Simulation summary

| Crystal | Symmetry | System | Method | HSE06 conductivity effective mass of electrons [m0] |
|---|---|---|---|---|
| Ga2SiTe | I-42d, No. 122 | - | a thermal average over PBEsol's bands (fitted to HSE06's, with spin-orbit coupling) | 0.332 |
| LiBaP | P63/mmc | - | a thermal average over PBEsol's bands (fitted to HSE06's) | 0.438 |
| BeHgTe2 | I-42d, No. 122 | carriers: electrons | a thermal average over PBEsol's bands (fitted to HSE06's, with spin-orbit coupling) | 0.317 |
| SnSrLi2Te4 | I-42m, No. 121 | - | a thermal average over PBEsol's bands (fitted to HSE06's, with spin-orbit coupling) | 0.347 |
| Al5As3Se3 | Cm, No. 8 | carriers: both | a thermal average over PBEsol's bands (fitted to HSE06's) | 0.381 |
| Zn4O3S | I-42m, No. 121 | - | a thermal average over PBEsol's bands (fitted to HSE06's) | 0.231 |